With r2SCAN+rVV10, we obtain for CsYCdSe3 (#63) (at T = 300 K) a phononic part of the thermal conductivity for heat flow along the crystallographic a axis of 2.1 W/m-K, a κ_ph ∥ b of 0.69 W/m-K and a LTC along the c-axis of 1.4 W/m-K.